First-principles data

r²SCAN+rVV10 predicts that C6H7AuN4 (P-1) has a ⟨q_Bader⟩(Au) of 0.30 e, a ⟨q_Bader⟩(C) of 0.65 e, a ⟨q_Bader⟩(N) of -1.39 e and a ⟨q_Bader⟩(H) of 0.19 e. GGA-PBEsol predicts that Cu3Au-type Mn3Ge (+1.6% biaxial strain in the (111) plane) has an atomic volume of 11.9 Å³ per atom. r²SCAN+D3(BJ) gives triclinic Al2Sn4O11 (P-1, no. 2) a computed energy band gap of 2.67 eV. r²SCAN+rVV10 gives melt-quenched amorphous germanium-silicon-selenium (44 at.% Ge, 22 at.% Si and 34 at.% Se) (remark: a learned potential made the glass) a mass density of 4.392 g/cm3, a Young's modulus of 53.431 GPa, a CN_avg of 3.333, an average nearest-neighbor bond length of 2.425 Å and a formation energy of -0.041 eV atom⁻¹.